DFT results

* Ca2Au3Ga4Sb [P-4m2]: r2SCAN real part of the dielectric function at 633 nm -6.4, Im(ε) at 633 nm 19